| crystal | symmetry | case | theory | result |
|---|---|---|---|---|
| Ni7Mn | Fm-3m, No. 225 | at 16 gigapascals | PBEsol+DMFT | largest lasting moment of a d shell in the paramagnet 3.344 μB; largest instantaneous moment of a d shell 3.541 μB |
| Fe3Ni4Co | I4/mmm, No. 139 | constrained to the CoPt4Fe3 lattice | PBEsol+DMFT | largest lasting moment of a d shell in the paramagnet 2.750 μB; largest instantaneous moment of a d shell 2.901 μB |
| Fe2MnSi | Fm-3m, No. 225 | -2% isotropic strain within the (001) plane | PBEsol+DMFT | largest lasting moment of a d shell in the paramagnet 2.598 μB; largest instantaneous moment of a d shell 2.961 μB |
| Co4RuZr | F-43m, No. 216 | +2% isotropic strain within the (001) plane | PBEsol+DMFT | largest lasting moment of a d shell in the paramagnet 0.603 μB; largest instantaneous moment of a d shell 1.570 μB; mass enhancement of the quasiparticles 1.808 |
| Au3V | Pm-3m, No. 221 | - | PBEsol+DMFT | largest lasting moment of a d shell in the paramagnet 3.336 μB; largest instantaneous moment of a d shell 3.488 μB |
| Pd12W | Im-3, No. 204 | - | PBEsol+DMFT | largest lasting moment of a d shell in the paramagnet 0.034 μB; largest instantaneous moment of a d shell 0.709 μB; mass enhancement of the quasiparticles 1.078 |